DFT results

HSEsol gives Mg₈Cd₇ZnTe₄Se₁₂ (P1, no. 1) a volume of the conventional unit cell of 896.3 Å³, a number of formula units Z of 1 and a volume per atom of 28.01 Å³.

PET-OMat-S (machine-learned potential) gives Ti₂GaB₆ (R-3m, no. 166) a volume of the conventional unit cell (hexagonal axes, Z = 3) of 238.3 Å³.

r2SCAN meta-GGA gives NaClF₂ (C2/m, no. 12) a volume of the conventional unit cell (8 atoms) of 129.0 Å³.

DFT (PBEsol) predicts that YAgSn (P-62m, no. 189) has a volume of the conventional unit cell of 204.4 Å³, a number of formula units Z of 3 and a volume per atom of 22.71 Å³.

r2SCAN meta-GGA predicts that RbSrPd₄Tl₂ (C2/c, no. 15) has a volume of the conventional unit cell (32 atoms) of 847.4 Å³.

DFT (PBE) gives TiNbO₄ (P-4m2, no. 115) a volume of the conventional unit cell (Z = 1) of 63.35 Å³.

HSE06 hybrid DFT gives LiBeF₃ (Ibam, no. 72) a volume of the conventional unit cell of 492.4 Å³, a number of atoms in the cell of 40 and a volume per atom of 12.31 Å³.

r2SCAN meta-GGA gives ZnV₂O₆ (Amm2, no. 38) a volume of the conventional unit cell (18 atoms) of 202.9 Å³ and a volume per atom of 11.27 Å³.

r2SCAN meta-GGA gives LaNiGa₂ (Cmcm, no. 63) a volume of the conventional unit cell of 316.0 Å³ and a number of formula units Z of 4.

r2SCAN meta-GGA gives Y2Co3Ru (R-3m) a volume of the conventional unit cell (hexagonal axes) of 292.5 Å³ and a number of formula units Z of 3.

PET-MAD-S 1.6 (machine-learned potential) gives CaPbO3 (Pm-3m) a volume of the conventional unit cell of 73.95 Å³ and a number of atoms in the cell of 5.

r2SCAN meta-GGA gives Ba₂CaF₆ (Immm, no. 71) a volume of the conventional unit cell of 315.9 Å³ and a number of atoms in the cell of 18.